Y8CuSe4S3 in R-3m by DFT (r2SCAN) -> real dielectric function ε_1(633 nm) -3.6, absorptive part ε_2 of the complex permittivity for 633 nm light 6.4
Ag2 Ga1 In2 in C2/m, monoclinic by DFT (r2SCAN) -> real dielectric function ε_1(633 nm) -26, absorptive part ε_2 of the complex permittivity for 633 nm light 21
D019 TiCo3 in P63/mmc by DFT (r2SCAN) -> real dielectric function ε_1(633 nm) 15, absorptive part ε_2 of the complex permittivity for 633 nm light 36
Ga1 Pd4 Sc2 Y1 in R-3m, rhombohedral by DFT (r2SCAN) -> real dielectric function ε_1(633 nm) -5.1, absorptive part ε_2 of the complex permittivity for 633 nm light 11
Al1 In3 Zr12 in P4/mmm, tetragonal by DFT (r2SCAN) -> real dielectric function ε_1(633 nm) -0.37, absorptive part ε_2 of the complex permittivity for 633 nm light 21
Ag3 In2 Sc4 in C2/m, monoclinic by DFT (r2SCAN) -> real dielectric function ε_1(633 nm) -0.30, absorptive part ε_2 of the complex permittivity for 633 nm light 18
Ba2 Cu1 Ni1 Sb2 in P-6m2, hexagonal by r²SCAN+rVV10 -> real dielectric function ε_1(633 nm) 6.5, absorptive part ε_2 of the complex permittivity for 633 nm light 9.0
La2 Pt4 Si3 Zn1 in P-4m2, tetragonal by DFT (r2SCAN) -> real dielectric function ε_1(633 nm) -0.93, absorptive part ε_2 of the complex permittivity for 633 nm light 12
Fe3 Nb1 Ta2 in P4/mmm, tetragonal by DFT (r2SCAN) -> real dielectric function ε_1(633 nm) 3.5, absorptive part ε_2 of the complex permittivity for 633 nm light 23
Ca3 Ga9 Pt2 in Immm, orthorhombic by DFT (r2SCAN) -> real dielectric function ε_1(633 nm) -4.2, absorptive part ε_2 of the complex permittivity for 633 nm light 21
C1 Hf4 O1 in P2_1/c, monoclinic by DFT (r2SCAN) -> real dielectric function ε_1(633 nm) 0.43, absorptive part ε_2 of the complex permittivity for 633 nm light 14
La3 Mg1 Rh1 in C2/m, monoclinic by DFT (r2SCAN) -> real dielectric function ε_1(633 nm) -7.2, absorptive part ε_2 of the complex permittivity for 633 nm light 18
Co3 In2 V1 in P4/mmm, tetragonal by DFT (r2SCAN) -> real dielectric function ε_1(633 nm) 7.5, absorptive part ε_2 of the complex permittivity for 633 nm light 23
Ir1 La1 Ni1 in C2/m, monoclinic by DFT (r2SCAN) -> real dielectric function ε_1(633 nm) 4.1, absorptive part ε_2 of the complex permittivity for 633 nm light 26
Ag2 Bi1 Y5 in I4/mcm, tetragonal by DFT (r2SCAN) -> real dielectric function ε_1(633 nm) -3.6, absorptive part ε_2 of the complex permittivity for 633 nm light 12
Ga1 P1 Pd5 in P4/mmm, tetragonal by DFT (r2SCAN) -> real dielectric function ε_1(633 nm) -3.7, absorptive part ε_2 of the complex permittivity for 633 nm light 32
Au2TiSn in P4/mmm by DFT (r2SCAN) -> real dielectric function ε_1(633 nm) 4.4, absorptive part ε_2 of the complex permittivity for 633 nm light 22
Ag2 Cu3 Pd4 in C2/m, monoclinic by DFT (r2SCAN) -> real dielectric function ε_1(633 nm) -8.1, absorptive part ε_2 of the complex permittivity for 633 nm light 17
ScPdZnGa in F-43m by DFT (r2SCAN) -> real dielectric function ε_1(633 nm) -11, absorptive part ε_2 of the complex permittivity for 633 nm light 18
SrCa5Pd6 in Immm by DFT (r2SCAN) -> real dielectric function ε_1(633 nm) -11, absorptive part ε_2 of the complex permittivity for 633 nm light 8.5
Ca1 Mg1 P1 in I4/mmm, tetragonal by DFT (r2SCAN) -> real dielectric function ε_1(633 nm) 14, absorptive part ε_2 of the complex permittivity for 633 nm light 9.6
Ag1 Cu1 Sc1 Y1 in P4mm, tetragonal by DFT (r2SCAN) -> real dielectric function ε_1(633 nm) -3.2, absorptive part ε_2 of the complex permittivity for 633 nm light 8.7
Co2 Dy1 Si2 in I4/mmm, tetragonal by DFT (r2SCAN) -> real dielectric function ε_1(633 nm) -2.7, absorptive part ε_2 of the complex permittivity for 633 nm light 14
Ca1 La1 Mg2 in P4/mmm, tetragonal by DFT (r2SCAN) -> real dielectric function ε_1(633 nm) -5.0, absorptive part ε_2 of the complex permittivity for 633 nm light 12
Au6 Pd1 in P4/mmm, tetragonal by DFT (r2SCAN) -> real dielectric function ε_1(633 nm) -5.8, absorptive part ε_2 of the complex permittivity for 633 nm light 14
Ag3 F6 S1 in Cmc2_1, orthorhombic by r²SCAN+rVV10 -> real dielectric function ε_1(633 nm) 5.4, absorptive part ε_2 of the complex permittivity for 633 nm light 0.17
Au1 Ca1 Ge2 Pd1 in I-4m2, tetragonal by DFT (r2SCAN) -> real dielectric function ε_1(633 nm) -2.5, absorptive part ε_2 of the complex permittivity for 633 nm light 10
Ga3 Rh4 Ti1 in P4/mmm, tetragonal by DFT (r2SCAN) -> real dielectric function ε_1(633 nm) 18, absorptive part ε_2 of the complex permittivity for 633 nm light 17
Ca1 Cu1 Ga2 Ni1 in I-4m2, tetragonal by DFT (r2SCAN) -> real dielectric function ε_1(633 nm) -3.1, absorptive part ε_2 of the complex permittivity for 633 nm light 12
La7 Pt5 in C2/m, monoclinic by DFT (r2SCAN) -> real dielectric function ε_1(633 nm) -6.5, absorptive part ε_2 of the complex permittivity for 633 nm light 13
Ca1 Ni2 Sc1 Si4 in Amm2, orthorhombic by DFT (r2SCAN) -> real dielectric function ε_1(633 nm) 6.7, absorptive part ε_2 of the complex permittivity for 633 nm light 15
Bi1 Pd6 Se2 in I4mm, tetragonal by DFT (r2SCAN) -> real dielectric function ε_1(633 nm) -5.0, absorptive part ε_2 of the complex permittivity for 633 nm light 21